compound	space group	theory	remark	theoretical absorption edge offset above E_g [eV]	direct absorption onset at α = 10 μm⁻¹ [eV]	α_dir(589 nm) [per μm]	ideal solar cell efficiency for a 0.5 μm thick absorber with direct absorption only [%]
ZnWO4	P21/c	r²SCAN shifted to the HSE06 gap	-	0.80	3.78	0.038	6.5
PrNdGeI₂	P3m1, no. 156	r²SCAN+rVV10 shifted to the HSE06 gap	4f levels left out	0.27	0.73	31	9.3
RbCoFeF₆	P1̄, no. 2	r²SCAN+U shifted to the HSE06 gap	-	0.08	4.12	0.00	4.9
CaPaTaS₆	P3̄1c, no. 163	r²SCAN+rVV10 shifted to the HSE06 gap	-	0.06	2.43	0.00	14.4
FeMoCl₆	P3̄1c, no. 163	r²SCAN+U+rVV10 shifted to the HSE06 gap	-	0.05	1.96	12	24.0
Cs₃UF₆	C2/m, no. 12	r²SCAN+U shifted to the HSE06 gap	-	1.95	8.51	0.041	2.5
BaGdAuS₃	Cmcm, no. 63	r²SCAN shifted to the HSE06 gap	-	0.29	3.24	0.00	6.9
HoBi₂O₄Br	P4/mmm, no. 123	r²SCAN shifted to the HSE06 gap	4f levels left out	0.74	4.33	0.00	3.3
LiCuZrS₃	P2₁/m, no. 11	r²SCAN shifted to the HSE06 gap	-	0.23	2.39	7.1	25.2
C16H11AgN4O3	P-1	r²SCAN+rVV10 shifted to the HSE06 gap	-	0.01	3.44	0.00	10.3
C₁₃H₈Co₂MoO₇	P1̄, no. 2	r²SCAN+rVV10 shifted to the HSE06 gap	-	0.10	2.51	0.00	11.7
HgCdS2	P3m1	r²SCAN+rVV10 shifted to the HSE06 gap	-	0.03	2.51	7.9	32.0
Pd₂CrO₆	P1̄, no. 2	r²SCAN+rVV10 shifted to the HSE06 gap	-	0.66	2.20	0.00	12.1
Bi₂ScO₄I	P4/mmm, no. 123	r²SCAN shifted to the HSE06 gap + SOC	-	0.41	2.95	0.00	13.1
SrAgScTe₃	P2₁/m, no. 11	r²SCAN+rVV10 shifted to the HSE06 gap	-	0.41	2.27	5.0	20.3
AgGa₅S₈	P4̄2m, no. 111	r²SCAN shifted to the HSE06 gap	-	0.34	4.06	0.00	7.7